cassiterite (tin dioxide), vacant tin site | HSE06 | zero phonon line (electron capture at charge +1) 1.68 eV | relaxation energy (electron capture at charge +1) 1.26 eV | mean phonon energy (electron capture at charge +1) 49 meV | lower bound on the Huang Rhys factor (electron capture at charge +1) 25.6 | classical barrier to nonradiative capture (electron capture at charge +1) 0.03 eV
amorphous Sn75In16Zn9 oxide | r2SCAN+rVV10 (remark: a learned potential made the glass; this method failed its lab check; its conductivities tend to be low) | Allen-Feldman thermal conductivity at 300 K 0.818 W/(m K) | thermal diffusivity at 300 K 0.330 mm²/s